Calculated properties

## monoclinic AlScO3 [C2/m, monoclinic]
r2SCAN results
static relative permittivity: 11.1